Computed values

Task: estimate the HSE06 with spin–orbit coupling result for mobile electrons in La₄N₂Se₂S (C2/m).
Answer: maximum power factor divided by relaxation time at room temperature 9.3 ×10¹⁰ W/(m K² s), maximum power factor divided by relaxation time at 600 K 18 ×10¹⁰ W/(m K² s) and maximum power factor divided by relaxation time at 900 K 26 ×10¹⁰ W/(m K² s)

Q: What does r2SCAN with spin–orbit coupling give for holes in CuPt-ordered GaAlAs2 (R3m)?
A: The maximum power factor divided by relaxation time at room temperature is 9.3 ×10¹⁰ W/(m K² s), the maximum power factor divided by relaxation time at 600 K is 33 ×10¹⁰ W/(m K² s) and the maximum power factor divided by relaxation time at 900 K is 64 ×10¹⁰ W/(m K² s).

Q: What does HSE06 with spin–orbit coupling give for mobile electrons in ordered Sr₃Sb₀.₅P₁.₅ (P2₁/m)?
A: The maximum power factor divided by relaxation time at room temperature is 6.7 ×10¹⁰ W/(m K² s), the maximum power factor divided by relaxation time at 600 K is 13 ×10¹⁰ W/(m K² s) and the maximum power factor divided by relaxation time at 900 K is 17 ×10¹⁰ W/(m K² s).

Q: What does HSE06 with spin–orbit coupling give for mobile electrons in BST50 (I4mm)?
A: The maximum power factor divided by relaxation time at room temperature is 8.4 ×10¹⁰ W/(m K² s), the maximum power factor divided by relaxation time at 600 K is 24 ×10¹⁰ W/(m K² s) and the maximum power factor divided by relaxation time at 900 K is 54 ×10¹⁰ W/(m K² s).

Q: What does r2SCAN with spin–orbit coupling give for mobile holes (h⁺) in Sr₂WO₅ (C2/c)?
A: The maximum power factor divided by relaxation time at room temperature is 8.5 ×10¹⁰ W/(m K² s), the maximum power factor divided by relaxation time at 600 K is 19 ×10¹⁰ W/(m K² s) and the maximum power factor divided by relaxation time at 900 K is 27 ×10¹⁰ W/(m K² s).

Q: What does r2SCAN with spin–orbit coupling give for holes in Ba2YInS5 (Cmc21)?
A: The maximum power factor divided by relaxation time at room temperature is 5.5 ×10¹⁰ W/(m K² s), the maximum power factor divided by relaxation time at 600 K is 15 ×10¹⁰ W/(m K² s) and the maximum power factor divided by relaxation time at 900 K is 21 ×10¹⁰ W/(m K² s).

Task: estimate the HSE06 with spin–orbit coupling result for mobile holes (h⁺) in Tl₂TiF₆ (P-3m1).
Answer: maximum power factor divided by relaxation time at room temperature 16 ×10¹⁰ W/(m K² s), maximum power factor divided by relaxation time at 600 K 35 ×10¹⁰ W/(m K² s) and maximum power factor divided by relaxation time at 900 K 43 ×10¹⁰ W/(m K² s)

Q: What does r2SCAN with spin–orbit coupling give for mobile holes (h⁺) in CaLaCuSe₂S (Cmcm)?
A: The maximum power factor divided by relaxation time at room temperature is 10 ×10¹⁰ W/(m K² s), the maximum power factor divided by relaxation time at 600 K is 27 ×10¹⁰ W/(m K² s) and the maximum power factor divided by relaxation time at 900 K is 38 ×10¹⁰ W/(m K² s).

Task: estimate the r2SCAN with spin–orbit coupling result for mobile electrons in GaAlSbAs (R3m) (remark: The undoped crystal's own electrons and holes change the coefficient by 10 μV/K or more up to 10¹⁹ per cm³ at 300 K, up to 10¹⁹ at 600 K and up to 10¹⁹ at 900 K, and the second set's often at heavier doping and lower temperature too. Those values hang on the gap, and on giving electrons and holes the same relaxation time. r2SCAN usually makes a gap too narrow. HSE06 gives these bands a gap of 0.04 eV; Its coefficient falls faster with doping than any band allows, so the sums have failed).
Answer: maximum power factor divided by relaxation time at room temperature 2.0 ×10¹⁰ W/(m K² s), maximum power factor divided by relaxation time at 600 K 5.7 ×10¹⁰ W/(m K² s) and maximum power factor divided by relaxation time at 900 K 13 ×10¹⁰ W/(m K² s)

Task: estimate the HSE06 with spin–orbit coupling result for mobile holes (h⁺) in Sc₂OSe₂ (C2/m).
Answer: maximum power factor divided by relaxation time at room temperature 6.6 ×10¹⁰ W/(m K² s), maximum power factor divided by relaxation time at 600 K 20 ×10¹⁰ W/(m K² s) and maximum power factor divided by relaxation time at 900 K 36 ×10¹⁰ W/(m K² s)

Task: estimate the r2SCAN with spin–orbit coupling result for mobile holes (h⁺) in CaAs₃ (P-1) (remark: The undoped crystal's own electrons and holes change the coefficient by 10 μV/K or more up to 10¹⁹ per cm³ at 300 K, up to 10²⁰ at 600 K and up to 10²⁰ at 900 K, and the second set's often at heavier doping and lower temperature too. Those values, of which some even have their sign reversed, hang on the overlap, and on giving electrons and holes the same relaxation time. r2SCAN can close a real gap).
Answer: maximum power factor divided by relaxation time at room temperature 8.5 ×10¹⁰ W/(m K² s), maximum power factor divided by relaxation time at 600 K 22 ×10¹⁰ W/(m K² s) and maximum power factor divided by relaxation time at 900 K 32 ×10¹⁰ W/(m K² s)

Task: estimate the HSE06 with spin–orbit coupling result for mobile holes (h⁺) in Cs₂Mg(H₂P₂O₇)₂·2H₂O (P-1) (remark: The holes are so heavy that they may hop rather than move in bands, which the calculation assumes).
Answer: maximum power factor divided by relaxation time at room temperature 1.6 ×10¹⁰ W/(m K² s), maximum power factor divided by relaxation time at 600 K 1.5 ×10¹⁰ W/(m K² s) and maximum power factor divided by relaxation time at 900 K 1.6 ×10¹⁰ W/(m K² s)

Q: What does r2SCAN with spin–orbit coupling give for holes in SrB2S4 (R-3)?
A: The maximum power factor divided by relaxation time at room temperature is 15 ×10¹⁰ W/(m K² s), the maximum power factor divided by relaxation time at 600 K is 19 ×10¹⁰ W/(m K² s) and the maximum power factor divided by relaxation time at 900 K is 19 ×10¹⁰ W/(m K² s).

Task: estimate the r2SCAN with spin–orbit coupling result for electrons in AgZnGaTe3 (Cm) (remark: The undoped crystal's own electrons and holes change the coefficient by 10 μV/K or more up to 10¹⁸ per cm³ at 600 K and up to 10¹⁹ at 900 K, and the second set's often at heavier doping and lower temperature too. Those values hang on the gap, and on giving electrons and holes the same relaxation time. r2SCAN usually makes a gap too narrow. HSE06 gives these bands a gap of 0.83 eV).
Answer: peak thermoelectric power factor per relaxation time at room temperature for a thermopower magnitude of 100 μV/K or more 4.8 ×10¹⁰ W/(m K² s) and peak thermoelectric power factor per relaxation time at 600 K for a thermopower magnitude of 100 μV/K or more 18 ×10¹⁰ W/(m K² s)

Q: What does r2SCAN with spin–orbit coupling give for mobile holes (h⁺) in zinc-blende cadmium(II) oxide (remark: The undoped crystal's own electrons and holes change the coefficient by 10 μV/K or more up to 10¹⁹ per cm³ at 300 K, up to 10²⁰ at 600 K and up to 10²⁰ at 900 K, and the second set's often at heavier doping and lower temperature too. Those values, of which some even have their sign reversed, hang on the gap, and on giving electrons and holes the same relaxation time. r2SCAN usually makes a gap too narrow. HSE06 gives these bands a gap of 0.97 eV)?
A: The maximum power factor divided by relaxation time at room temperature is 19 ×10¹⁰ W/(m K² s), the maximum power factor divided by relaxation time at 600 K is 50 ×10¹⁰ W/(m K² s) and the maximum power factor divided by relaxation time at 900 K is 78 ×10¹⁰ W/(m K² s).

Q: What does HSE06 with spin–orbit coupling give for mobile electrons in Ag₂CdSiTe₂Se₂ (C2)?
A: The maximum power factor divided by relaxation time at room temperature is 1.5 ×10¹⁰ W/(m K² s), the maximum power factor divided by relaxation time at 600 K is 7.4 ×10¹⁰ W/(m K² s) and the maximum power factor divided by relaxation time at 900 K is 18 ×10¹⁰ W/(m K² s).

Task: estimate the r2SCAN with spin–orbit coupling result for holes in Ba2Ti6O11N2 (Cm).
Answer: maximum power factor divided by relaxation time at room temperature 14 ×10¹⁰ W/(m K² s), maximum power factor divided by relaxation time at 600 K 18 ×10¹⁰ W/(m K² s) and maximum power factor divided by relaxation time at 900 K 20 ×10¹⁰ W/(m K² s)

Task: estimate the r2SCAN with spin–orbit coupling result for mobile electrons in BaBiBS₄ (C2/m).
Answer: maximum power factor divided by relaxation time at room temperature 24 ×10¹⁰ W/(m K² s), maximum power factor divided by relaxation time at 600 K 46 ×10¹⁰ W/(m K² s) and maximum power factor divided by relaxation time at 900 K 57 ×10¹⁰ W/(m K² s)

Task: estimate the HSE06 with spin–orbit coupling result for mobile holes (h⁺) in hafnium nitride bromide (Pmmn).
Answer: maximum power factor divided by relaxation time at room temperature 6.6 ×10¹⁰ W/(m K² s), maximum power factor divided by relaxation time at 600 K 13 ×10¹⁰ W/(m K² s) and maximum power factor divided by relaxation time at 900 K 18 ×10¹⁰ W/(m K² s)

Task: estimate the r2SCAN with spin–orbit coupling result for mobile holes (h⁺) in sodium hexafluoroantimonate(V) (Fm-3m) (remark: The holes are so heavy that they may hop rather than move in bands, which the calculation assumes).
Answer: maximum power factor divided by relaxation time at room temperature 21 ×10¹⁰ W/(m K² s), maximum power factor divided by relaxation time at 600 K 20 ×10¹⁰ W/(m K² s) and maximum power factor divided by relaxation time at 900 K 17 ×10¹⁰ W/(m K² s)

Q: What does r2SCAN with spin–orbit coupling give for mobile holes (h⁺) in Sr₅Sn₂P₆ (Pbam) (remark: The undoped crystal's own electrons and holes change the coefficient by 10 μV/K or more up to 10¹⁸ per cm³ at 600 K and up to 10¹⁹ at 900 K, and the second set's often at heavier doping and lower temperature too. Those values hang on the gap, and on giving electrons and holes the same relaxation time. r2SCAN usually makes a gap too narrow. HSE06 gives these bands a gap of 1.02 eV)?
A: The maximum power factor divided by relaxation time at room temperature is 14 ×10¹⁰ W/(m K² s), the maximum power factor divided by relaxation time at 600 K is 21 ×10¹⁰ W/(m K² s) and the maximum power factor divided by relaxation time at 900 K is 26 ×10¹⁰ W/(m K² s).

Q: What does HSE06 with spin–orbit coupling give for mobile electrons in Rb₂Al₂Sb₂O₇ (P-3m1)?
A: The maximum power factor divided by relaxation time at room temperature is 7.4 ×10¹⁰ W/(m K² s), the maximum power factor divided by relaxation time at 600 K is 20 ×10¹⁰ W/(m K² s) and the maximum power factor divided by relaxation time at 900 K is 31 ×10¹⁰ W/(m K² s).

Task: estimate the HSE06 with spin–orbit coupling result for mobile holes (h⁺) in Sr₄Sn₄O₁₁ (Pm).
Answer: maximum power factor divided by relaxation time at room temperature 5.8 ×10¹⁰ W/(m K² s), maximum power factor divided by relaxation time at 600 K 13 ×10¹⁰ W/(m K² s) and maximum power factor divided by relaxation time at 900 K 18 ×10¹⁰ W/(m K² s)

Q: What does HSE06 with spin–orbit coupling give for mobile electrons in scheelite-type sodium pertechnetate?
A: The maximum power factor divided by relaxation time at room temperature is 6.7 ×10¹⁰ W/(m K² s), the maximum power factor divided by relaxation time at 600 K is 14 ×10¹⁰ W/(m K² s) and the maximum power factor divided by relaxation time at 900 K is 19 ×10¹⁰ W/(m K² s).